Computed values

formula & symmetry & case & functional & remark & result \\
\hline
ordered In$_{0.25}$Al$_{0.75}$N & Cm, #8 & N-site O ($\mathrm{O_{N}}$), 2a site (0.42, 0, 0.73), in equilibrium with the host's decomposition products & r2SCAN with HSE06 band edges & further charges may be stable & formation energy with the Fermi level at midgap 0.10 eV \\
ordered Ge$_{0.5}$Si$_{1.5}$C$_3$ & Cm, #8 & - & DFT (r2SCAN) & without LO-TO splitting & top zone-centre optical mode 1058 1/cm \\
Be$_3$Cu$_2$Ni & P-3m1, #164 & - & DFT (r2SCAN) & - & net magnetization 0.00 μ_B/atom \\
VNbBr$_6$ & Fm-3m, #225 & under an applied pressure of 3 GPa & DFT (r2SCAN) & - & a-axis length 10.11 Å; volumetric mass density 4.002 g/cm³; nearest-neighbor distance averaged over all atoms 2.522 Å; shortest V–neighbor distance in the first coordination shell 2.537 Å; longest V–X distance (X = first-shell neighbor) 2.537 Å; relative change in volume ΔV/V$_0$ -6.986 % \\